First-principles data

DFT-HSE06 predicts that Cs24Cr7NbO28 (space group P1) has a mass density of 4.69 g/cm³ and a ΔE vs. competing phases of 19 meV per atom.

r²SCAN+rVV10 gives BaSi₄O₉ (space group P6̄c2, no. 188) a mass density of 3.83 g/cm³, a ΔE vs. competing phases of -5 meV per atom and a cohesion energy of 6.52 eV/atom.

r²SCAN+rVV10 predicts that amorphous Ta50Ti30Pb20 oxide (remark: a learned potential made the glass) has a ρ of 7.02 g/cm³.

DFT-r2SCAN gives Cs₂Al₂CH₂Te₃ (space group P2/c, no. 13) a mass density of 3.94 g/cm³, a ΔE vs. competing phases of 45 meV per atom and a cohesion energy of 3.49 eV/atom.